Simulation summary

formula; space group; system; theory; remark; result
Fe2RhPt6; C2/m, No. 12; -; r2SCAN; -; atomic volume 14.6 Å³/atom
HfPdAl; P-62c, No. 190; -; r2SCAN; -; DOS at the Fermi level (SOC included) 0.41 per eV per atom
tantalum pentoxide (Ta2O5); C2/m, No. 12; -; r2SCAN; -; wavenumber of the highest-lying longitudinal polar phonon 1008 cm-1
indium(III) chloride (InCl3); C2/m, No. 12; -; r2SCAN+rVV10; -; d_NN(In–Cl) 2.53 Å
La2Ag3GaAl4; P-4m2, No. 115; -; r2SCAN; metallic, and in good metals electrons carry most of the heat; "Pugh ratio (K/G) 2.01; longitudinal wave speed c_L 4.72 km/s; transverse wave speed c_T 2.58 km/s; average sound velocity 2.88 km/s; T_D 310 K; minimum lattice thermal conductivity κ_min 0.72 W/mK"
Mn4O7F; P21, No. 4; -; r2SCAN+U; -; "average Mn Bader charge 2.01 e; average O Bader charge -1.04 e; average F Bader charge -0.74 e"
strontium thioaluminate (SrAl2S4); Fddd, No. 70; -; r2SCAN; -; "E above hull 0.0 meV/atom; crystal binding energy relative to isolated atoms 4.67 eV/atom; ρ_calc 2.72 g/cm³"
Ta2IrS6; C2/m, No. 12; -; r2SCAN+rVV10; -; K_0 46 GPa
Ba4PtNi; C2/m, No. 12; -; r2SCAN+rVV10; -; atomic volume 43.3 Å³/atom
SrAlSiH; -; (11-20) film, about 8 Å thick, with Br for the outermost H; PBEsol; -; "thickness between the outermost atoms 10.09 Å; minimum distance d_min from a substitution site to any atom in the rest of the slab 2.418 Å"
Cr2B5; P-3m1, No. 164; -; r2SCAN; -; K_0 283 GPa
Hf in place of Ni at the interface of NiSi(101) on Si(111); -; 1.95×10¹⁴ per cm²; HSE06; "another sort of site lies lower; a lone dopant may differ; an idealized interface; the same calculation in r2SCAN failed its lab check"; "energy for Ni-site substitution in the second NiSi atomic layer with respect to the main interfacial site 0.00 eV; substitutional impurity energy on the nickel site in the bulk region of NiSi, referenced to the principal interface site 2.31 eV"